First-principles data

[rSCAN] B4N2PAs (P3m1): volume of the unit cell = 73.86 Å³, number of formula units Z = 1, volume per atom = 9.232 Å³
[DFT (LDA)] Lu2IrCo intermetallic (P4/mmm): volume of the unit cell (4 atoms) = 67.57 Å³
[DFT-PBEsol] CdSm2Y intermetallic (P4mm): volume of the unit cell = 120.5 Å³, number of formula units Z = 1
[PET-OMAD-S (machine-learned potential)] TlAlO2 (P63/mmc): volume of the unit cell (Z = 2) = 100.9 Å³
[DFT (r2SCAN)] magnesium cadmium tungsten oxide (Mg2CdWO6) (P2_1): volume of the unit cell = 216.4 Å³, number of atoms in the cell = 20
[MACE-MPA-0 (machine-learned potential)] GeWO5 (I4mm): volume of the unit cell = 233.9 Å³, number of formula units Z = 2
[r2SCAN+rVV10] indium phosphide (In3P2) (P-4m2): volume of the unit cell = 2054 Å³, number of formula units Z = 16, volume per atom = 25.68 Å³
[DFT (r2SCAN)] Mo4Sb2O17 (P-1): volume of the unit cell = 568.1 Å³, number of atoms in the cell = 46
[MACE-MPA-0 (machine-learned potential)] Sn4P5N3 (R3) (remark: doubtful: it relaxed to a cell whose proportions differ from the given one's by over 8%): volume of the unit cell (hexagonal axes, Z = 3) = 672.8 Å³
[PET-OMat-S (machine-learned potential)] Mo (Im-3m): volume of the unit cell (2 atoms) = 31.58 Å³
[DFT (r2SCAN)] MoPd7Rh intermetallic (Fmm2): volume of the unit cell = 531.4 Å³, number of formula units Z = 4
[PET-MAD-S 1.6 (machine-learned potential)] titanium platinum silicide (TiPtSi) (Pnma): volume of the unit cell (12 atoms) = 177.6 Å³, volume per atom = 14.80 Å³
[DFT (r2SCAN)] AcSbO3 (R3c): volume of the unit cell (hexagonal axes, 30 atoms) = 538.5 Å³
[DFT (r2SCAN)] La3Au3In8 intermetallic (C2/m): volume of the unit cell (Z = 2) = 699.2 Å³
[r2SCAN+U] strontium silver iron oxide (Sr3AgFe2O8) (Pmm2): volume of the unit cell = 179.2 Å³, number of formula units Z = 1, volume per atom = 12.80 Å³
[PET-OMAD-S (machine-learned potential)] A15 SnMo3 (Pm-3n): volume of the unit cell (Z = 2) = 129.6 Å³
[DFT-PBEsol] zirconium niobium palladium silicide (ZrNbPd2Si4) (Pm): volume of the unit cell = 123.9 Å³, number of atoms in the cell = 8
[r2SCAN+rVV10] barium oxide (Ba2O) (P4/nmm): volume of the unit cell (Z = 2) = 245.2 Å³, volume per atom = 40.87 Å³
[SevenNet-0 (machine-learned potential)] yttrium scandium indium nitride (YSc4In2N7) (Cm): volume of the unit cell (28 atoms) = 346.5 Å³, volume per atom = 12.37 Å³
[DFT-PBEsol] barium tin titanium oxide (BaSnTi2O6) (Cm) (remark: doubtful: it relaxed to a cell whose proportions differ from the given one's by over 8%): volume of the unit cell = 253.0 Å³, number of atoms in the cell = 20
[DFT-PBEsol] AuAgIr2Lu4C2 (I4/mmm): volume of the unit cell = 353.8 Å³, number of formula units Z = 2
[DFT-PBE] cesium thallium bismuth fluoride (Cs2TlBiF6) (Fm-3m): volume of the unit cell = 985.8 Å³, number of atoms in the cell = 40
[DFT (r2SCAN)] hafnium titanium nickel arsenide (HfTi2Ni4As4) (Pm): volume of the unit cell (Z = 1) = 163.9 Å³, volume per atom = 14.90 Å³
[DFT (r2SCAN)] cobalt indium sulfide (Co3In2S2) (R-3m): volume of the unit cell (hexagonal axes, Z = 3) = 333.5 Å³
[DFT (r2SCAN)] elpasolite Rb2NaAlF6 (Fm-3m): volume of the unit cell (40 atoms) = 563.5 Å³
[DFT (r2SCAN)] ScAlPAs (P-4m2): volume of the unit cell (8 atoms) = 195.1 Å³, volume per atom = 24.39 Å³
[GFN1-xTB (tight binding)] Cu (Fm-3m): volume of the unit cell (4 atoms) = 55.84 Å³
[DFT (r2SCAN)] magnesium palladium gallium boride (MgPd6GaB) (F-43m): volume of the unit cell = 514.4 Å³, number of formula units Z = 4
[DFT (r2SCAN)] La3Cu9Zn2 intermetallic (Immm): volume of the unit cell (28 atoms) = 481.6 Å³
[DFT-PBEsol] In3GaSb4 (P-43m): volume of the unit cell (8 atoms) = 264.4 Å³
[hybrid DFT (HSE06)] MgScAlO4 (Imma): volume of the unit cell (Z = 4) = 298.6 Å³
[DFT (r2SCAN)] Zr4Al (I4/m): volume of the unit cell (10 atoms) = 216.8 Å³